First-principles data

amorphous Co71B16Nb13; r2SCAN (remark: a learned potential made the glass); vibrational entropy at 300 K: 3.19 k_B per atom; zero-point energy: 45.2 meV/atom
amorphous Zn62Ga38 oxide; r2SCAN+rVV10 (remark: a learned potential made the glass); vibrational entropy at 300 K: 2.65 k_B per atom; zero-point energy: 63.2 meV/atom
non-crystalline Co81B10Mo9; r2SCAN (remark: a learned potential made the glass); vibrational entropy at 300 K: 3.39 k_B per atom; zero-point energy: 41.3 meV/atom
glassy HfO2-Sc2O3 (molar ratio 78:22); r2SCAN+rVV10 (remark: a learned potential made the glass); vibrational entropy at 300 K: 2.36 k_B per atom; zero-point energy: 67.7 meV/atom
glassy Si0.52Y0.21Mg0.17Al0.1O1.22N0.3; r2SCAN+rVV10 (remark: a learned potential made the glass); vibrational entropy at 300 K: 1.82 k_B per atom; zero-point energy: 91.0 meV/atom
glassy SnO2-Ga2O3-WO3 (molar ratio 61.5:18.3:20.1); r2SCAN+rVV10 (remark: a learned potential made the glass); vibrational entropy at 300 K: 2.33 k_B per atom; zero-point energy: 71.5 meV/atom
glassy Al0.58Zr0.42O0.73N0.65; r2SCAN+rVV10 (remark: a learned potential made the glass); vibrational entropy at 300 K: 1.85 k_B per atom; zero-point energy: 81.6 meV/atom
glassy ZnO-In2O3-SnO2 (14.3 mol% In2O3 and 11.4 mol% SnO2, balance ZnO); r2SCAN+rVV10 (remark: a learned potential made the glass); vibrational entropy at 300 K: 2.75 k_B per atom; zero-point energy: 59.1 meV/atom
glassy B2O3-SiO2-Y2O3 (molar ratio 28:48.5:23.5); r2SCAN+rVV10 (remark: a learned potential made the glass); vibrational entropy at 300 K: 1.86 k_B per atom; zero-point energy: 100 meV/atom
glassy Al2O3-SiO2-BaO (molar ratio 40.8:49.3:9.9); r2SCAN+rVV10 (remark: a learned potential made the glass); vibrational entropy at 300 K: 1.78 k_B per atom; zero-point energy: 93.7 meV/atom
amorphous Si73Y27 oxynitride with 48% N; r2SCAN+rVV10 (remark: a learned potential made the glass); vibrational entropy at 300 K: 1.68 k_B per atom; zero-point energy: 96.6 meV/atom
non-crystalline Fe69Si15B11W5; r2SCAN (remark: a learned potential made the glass); vibrational entropy at 300 K: 3.15 k_B per atom; zero-point energy: 46.1 meV/atom